Calculated properties

[PBE+D3(BJ)] MoSSe in Cm: cell volume V = 441.7 Å³, number of formula units Z = 8, volume per atom = 18.40 Å³
[r2SCAN] tetragonal AsNb in I41md: cell volume V = 140.8 Å³, number of atoms in the cell = 8, volume per atom = 17.60 Å³
[PBE+D3(BJ)] monoclinic GeSb4SnTe8 in Cm: cell volume V = 862.9 Å³, number of formula units Z = 2, volume per atom = 30.82 Å³
[MEAM (force field)] MoPt2-type Pt2V: volume of the conventional unit cell = 86.30 Å³, number of atoms in the cell = 6
[LDA] orthorhombic GaMgO4Sc in Imma: conventional cell volume = 307.0 Å³, number of atoms in the cell = 28
[LDA] TaW in Pm: conventional cell volume (6 atoms) = 97.18 Å³
[PBE] tetragonal In4Ni5Sn3 in I4mm: conventional cell volume = 440.2 Å³, number of atoms in the cell = 24, volume per atom = 18.34 Å³
[r²SCAN+rVV10] rhombohedral CF2Sc2 in R-3m: unit cell volume (hexagonal axes) = 378.9 Å³, number of formula units Z = 6
[r2SCAN] tetragonal Ag4LiZn4 in I4/mmm: cell volume = 276.0 Å³, number of atoms in the cell = 18
[PBEsol] cubic CrMnV2 in Fm-3m: unit-cell volume (16 atoms) = 186.6 Å³
[r²SCAN+rVV10] monoclinic AcI4Na in C2/m: volume of the conventional unit cell = 530.2 Å³, number of formula units Z = 2
[B3LYP] monoclinic F8MgY2 in C2/m: cell volume V = 292.6 Å³, number of atoms in the cell = 22
[PBE] TaAsP in C2/m: volume of the unit cell (12 atoms) = 207.4 Å³, volume per atom = 17.28 Å³
[PET-OMat-S (machine-learned potential)] orthorhombic Fe3B in Pnma: volume of the conventional unit cell = 156.1 Å³, number of atoms in the cell = 16
[HSE06] tetragonal O2Ti in I41/amd: unit-cell volume (Z = 4) = 287.8 Å³
[LDA] PbGe in F-43m: unit cell volume = 234.8 Å³, number of formula units Z = 4
[r2SCAN] monoclinic F5LiSn2 in Cc: volume of the unit cell (Z = 4) = 476.8 Å³
[PW91] ScInAlN3 in P3m1: cell volume V (Z = 1) = 65.74 Å³, volume per atom = 10.96 Å³
[HSE06] GaAl(BO3)2 in P2/c: cell volume (20 atoms) = 164.8 Å³
[PBEsol] tetragonal GaPd5Se in P4/mmm: unit cell volume (7 atoms) = 107.9 Å³, volume per atom = 15.42 Å³
[r2SCAN] Ag4HfTe4 in I-42m: unit cell volume = 547.0 Å³, number of atoms in the cell = 18
[r²SCAN+rVV10] rhombohedral O3SnZr in R-3: cell volume V (hexagonal axes) = 516.9 Å³, number of formula units Z = 6
[EAM (force field)] orthorhombic Co5Pd3 in Pmm2: unit cell volume (8 atoms) = 101.7 Å³
[r2SCAN] orthorhombic AlNbO6Pb2 in Amm2: unit cell volume (Z = 2) = 246.1 Å³
[PBEsol] tetragonal Br4Cl2Cs2Ru in I4/mmm: unit cell volume = 563.9 Å³, number of atoms in the cell = 18
[r²SCAN+rVV10] monoclinic In6Te7 in P21/m: volume of the conventional unit cell (26 atoms) = 811.5 Å³, volume per atom = 31.21 Å³
[Stillinger-Weber (force field)] trigonal Cd5S2Te4Zn in P3m1: cell volume = 357.5 Å³, number of formula units Z = 1
[vdW-DF] rhombohedral Mo2Pt in R32: unit cell volume (hexagonal axes) = 289.3 Å³, number of formula units Z = 6
[r²SCAN+rVV10] orthorhombic Ag4BaS8Si2Sr in P222: conventional cell volume = 353.4 Å³, number of atoms in the cell = 16
[PBEsol] monoclinic Al3AsBP3 in Pm: unit cell volume (8 atoms) = 148.7 Å³
[PET-OMat-S (machine-learned potential)] cubic Cu2Pt in Fd-3m: unit cell volume (24 atoms) = 311.6 Å³
[LDA] tetragonal MgSSeZn in P4/mmm: volume of the conventional unit cell (4 atoms) = 69.90 Å³